| Compound | Symmetry | Method | Unit cell volume [Å³] | Number of atoms in the cell | Volume per atom [Å³] |
|---|---|---|---|---|---|
| Ni₅Be₂Bi | P4/nmm, no. 129 | DFT-r2SCAN | 200.2 | 16 | 12.51 |